Simulation summary

Within DFT (r2SCAN), Sc3As2S in Immm is found to have a product of λ and the phonons' mean square energy in r2SCAN, with any correction for spin-orbit coupling of 155 meV² and a logarithmic mean energy of the phonons that couple of 24.7 meV.